First-principles data

r2SCAN+U run on NiPd₂O₃ (P4₂/mmc) finished: mass density = 7.39 g/cm3, DOS at the Fermi level = 0.265 per eV per atom
r2SCAN+U run on CuNi₃O₄ (Cmmm) finished: principal EFG component Vzz at the Cu site = -17.1 ×10²¹ V/m², copper electric field gradient (EFG) asymmetry parameter = 0.07, magnitude of e²qQ/h at the Cu site = 90.9 MHz, position of the highest-frequency peak in the copper NQR spectrum = 45.5 MHz
r2SCAN+rVV10 with HSE06 band edges run on I4/mmm Dy₂O₂Te(103) on top of I4/mmm Bi₂O₂Te(103) (remark: 4f levels left out) finished: valence band offset ΔEv (positive if lower in the substrate) = -0.19 eV
r2SCAN shifted to the HSE06 gap + SOC run on RbKMg2Bi2 (P4mm) finished: calculated absorption onset relative to the band gap = 0.23 eV, direct-transition absorption onset at α = 10 × 10⁴ cm⁻¹ = 1.86 eV, direct-transition absorption coefficient α(589 nm) = 15 per μm, ideal solar cell efficiency for a 0.5 μm thick absorber with direct absorption only = 9.4 %
HSE run on Ca₃MnN₃ (Cmcm) finished: clamped-ion dielectric permittivity ε(∞) = 6.32, refr. index = 2.51, birefringence Δn = 0.271, sub-bandgap reflectance = 0.186, αe = 16.2 Å³ per formula unit
HSE06 + SOC run on Mg₂Si (magnesium silicide) (Fm3̄m), conduction electrons finished: S at carrier concentration 1e+18 cm⁻³ and T = 600 K = -438 μV K⁻¹, S at carrier concentration 1e+19 cm⁻³ and T = 600 K = -343 μV K⁻¹, S at carrier concentration 1e+20 cm⁻³ and T = 600 K = -174 μV K⁻¹, S at carrier concentration 1e+21 cm⁻³ and T = 600 K = -77 μV K⁻¹
r²SCAN run on RuRhNi3Al5 (P4mm) finished: average volume per atom = 12.4 Å³/atom
r²SCAN run on Mg4IrPdSi2 (P-6m2) finished: axial thermal expansivity (1/a)(da/dT) at room temperature = 9.6 ppm/K, coefficient of linear thermal expansion (CLTE) parallel to b at room temperature = 9.6 ppm/K, axial thermal expansivity αc at room temperature = 15.5 ppm/K